DFT results

- Ni₃GeS₄ (Pmm2, no. 25): PBEsol+DMFT largest local d moment surviving at long times in the paramagnet 0.265 μ_B, max. d-shell μ_inst 1.088 μ_B, quasiparticle mass renormalization 1.724
- Ni₇Si (Fm3̄m, no. 225), -1.2% uniaxial strain along [111]: PBEsol+DMFT largest local d moment surviving at long times in the paramagnet 0.258 μ_B, max. d-shell μ_inst 1.042 μ_B, quasiparticle mass renormalization 1.836
- Y₆FeSb₂ (P6̄2m, no. 189), Sn_Sb center, 25% Sn: PBEsol+DMFT largest local d moment surviving at long times in the paramagnet 0.409 μ_B, max. d-shell μ_inst 1.920 μ_B
- HfRhCoGa (F-43m), +1.2% shear strain between [110] and [001]: PBEsol+DMFT largest local d moment surviving at long times in the paramagnet 0.573 μ_B, max. d-shell μ_inst 1.483 μ_B, quasiparticle mass renormalization 1.760